First-principles data

Calculations on a Zn atom occupying a Si site in a-SiO$_2$ (mean over sites, Fermi level at the valence band's top, against hcp Zn and Si) with r2SCAN (remark: the same calculation in HSE06 failed its lab check; a learned potential made the glass) yield a defect formation enthalpy in charge state 0 of 8.30 eV, a defect formation enthalpy in charge state -1 of 10.36 eV and a defect formation enthalpy in charge state -2 of 13.55 eV.

Calculations on the N interstitial in a-Al$_2$SiO$_5$ (mean over sites, Fermi level at the valence band's top, against N2 molecules) with r2SCAN (remark: the same calculation in HSE06 failed its lab check; a learned potential made the glass) yield a defect formation enthalpy in charge state +1 of 2.69 eV, a defect formation enthalpy in charge state 0 of 3.66 eV, a defect formation enthalpy in charge state -1 of 5.75 eV and a defect formation enthalpy in charge state -2 of 8.08 eV.

With r2SCAN, we obtain for Cr on Mg's site in amorphous CaMgSi2O6 (mean over sites, Fermi level at the valence band's top, against bcc Cr and hcp Mg) (remark: the same calculation in HSE06 failed its lab check; a learned potential made the glass) a defect formation enthalpy in charge state +3 of 0.76 eV, a defect formation enthalpy in charge state +2 of 0.08 eV, a defect formation enthalpy in charge state +1 of 0.42 eV, a defect formation enthalpy in charge state 0 of 2.72 eV and a defect formation enthalpy in charge state -1 of 6.99 eV.

Calculations on H on O's site in amorphous La2Hf2O7 (mean over sites, Fermi level at the valence band's top, against H2 molecules and O2 molecules) with HSE06 (remark: this method failed its lab check; a learned potential made the glass; the carrier often lies away from the defect) yield a defect formation enthalpy in charge state 0 of 5.43 eV and a defect formation enthalpy in charge state -1 of 9.81 eV.

With r2SCAN, we obtain for a Zr atom occupying a Ta site in a-Ta$_2$O$_5$ (mean over sites, Fermi level at the valence band's top, against ω-Zr and bcc Ta) (remark: the same calculation in HSE06 failed its lab check; a learned potential made the glass) a defect formation enthalpy in charge state 0 of 0.96 eV, a defect formation enthalpy in charge state -1 of 1.26 eV and a defect formation enthalpy in charge state -2 of 5.08 eV.

With HSE06, we obtain for the N interstitial in a-Al$_2$HfO$_5$ (mean over sites, Fermi level at the valence band's top, against N2 molecules) (remark: this method failed its lab check; a learned potential made the glass) a defect formation enthalpy in charge state +1 of 1.96 eV, a defect formation enthalpy in charge state 0 of 3.90 eV, a defect formation enthalpy in charge state -1 of 6.31 eV, a defect formation enthalpy in charge state -2 of 9.92 eV and a defect formation enthalpy in charge state -3 of 12.78 eV.

Calculations on a W atom occupying a Te site in a-TeO$_2$ (mean over sites, Fermi level at the valence band's top, against bcc W and trigonal Te) with r2SCAN (remark: the same calculation in HSE06 failed its lab check; a learned potential made the glass) yield a defect formation enthalpy in charge state +2 of -7.43 eV, a defect formation enthalpy in charge state +1 of -5.06 eV, a defect formation enthalpy in charge state 0 of -3.58 eV and a defect formation enthalpy in charge state -1 of -1.31 eV.

With HSE06, we obtain for a Cl atom occupying a N site in a-SiN$_{1.333}$ (mean over sites, Fermi level at the valence band's top, against Cl2 molecules and N2 molecules) (remark: this method failed its lab check in oxides; a learned potential made the glass; a lower structure may be missing; the carrier often lies away from the defect) a defect formation enthalpy in charge state -1 of 6.02 eV.

With HSE06, we obtain for a H atom occupying an O site in a-La$_2$O$_3$ (mean over sites, Fermi level at the valence band's top, against H2 molecules and O2 molecules) (remark: this method failed its lab check; a learned potential made the glass) a defect formation enthalpy in charge state +1 of 0.97 eV and a defect formation enthalpy in charge state 0 of 5.14 eV.

With r2SCAN, we obtain for Zr on Al's site in amorphous Zr2Al2O7 (mean over sites, Fermi level at the valence band's top, against ω-Zr and fcc Al) (remark: the same calculation in HSE06 failed its lab check; a learned potential made the glass) a defect formation enthalpy in charge state +1 of -2.75 eV, a defect formation enthalpy in charge state 0 of 0.85 eV and a defect formation enthalpy in charge state -1 of 4.37 eV.

With r2SCAN, we obtain for the F interstitial in a-AlN (mean over sites, Fermi level at the valence band's top, against F2 molecules) (remark: the same calculation in HSE06 failed its lab check in oxides; a learned potential made the glass) a defect formation enthalpy in charge state 0 of -2.99 eV and a defect formation enthalpy in charge state -1 of -2.69 eV.

With r2SCAN, we obtain for a neutral vacancy on the O sublattice (on the site with bonds of Zn 1.98, In 2.15, In 2.17, In 2.17 Å) in ordered crystalline IGZO (net charge 0) (remark: this method missed its lab check) a ΔE$_f$ referenced to half a gas-phase O$_2$ molecule of 4.37 eV.

Calculations on the Li interstitial in a-ZrSiO$_4$ (mean over sites, Fermi level at the valence band's top, against bcc Li) with r2SCAN (remark: the same calculation in HSE06 failed its lab check; a learned potential made the glass) yield a defect formation enthalpy in charge state +1 of -4.86 eV and a defect formation enthalpy in charge state 0 of -0.97 eV.

Calculations on a Cl atom occupying an O site in a-LaAlO$_3$ (mean over sites, Fermi level at the valence band's top, against Cl2 molecules and O2 molecules) with r2SCAN (remark: the same calculation in HSE06 failed its lab check; a learned potential made the glass) yield a defect formation enthalpy in charge state +1 of 0.54 eV, a defect formation enthalpy in charge state 0 of 4.40 eV and a defect formation enthalpy in charge state -1 of 8.23 eV.